Compound, Space group, Theory, Result
Ba2Cu2ZrSe5, C2/m, r2SCAN+rVV10, absolute value of eQV_zz/h at the copper nucleus 8.43 MHz; max. NQR freq. (Cu) 4.22 MHz; Vzz(Zr) -7.37 ×10²¹ V/m²; EFG asymmetry parameter η at the Zr site 0.36; absolute value of eQV_zz/h at the zirconium nucleus 31.4 MHz; max. NQR freq. (Zr) 9.18 MHz
monoclinic BiMgAuTe3, P21/m, r2SCAN+rVV10, Au–Te nearest-neighbor distance 2.68 angstrom; Mg–Te nearest-neighbor distance 2.83 angstrom; Bi–Te nearest-neighbor distance 3.06 angstrom